Compound & System & Method & Largest displacement of a host atom [angstrom] \\
\hline
anatase-type TaNO & neutral V_O, 30-atom cell & r2SCAN meta-GGA & 0.113 \\